Computed values

## V₂Mo₃Cr₂ [C2/m]
r²SCAN results
net magnetic moment: 0.00 μB per atom

## Ta₈Mn [I4/mmm]
r²SCAN results
site moments (Mn): 2.91 μB

## Ti₂MnCoRh₂Ga₂(001) slab [P-4m2], outermost layer TiGa, subsurface CoRh
r²SCAN results
work function: 3.92 eV

## Li₃AsO₄ (lithium arsenate) [P-43n], (001) biaxial strain, ε_∥ = +3%, ε_⊥ = 0
HSE06+BSE results
binding energy of the lowest direct exciton: 1.069 eV
reflectance at 589 nm: 7.809 %
refractive index at 589 nm: 1.776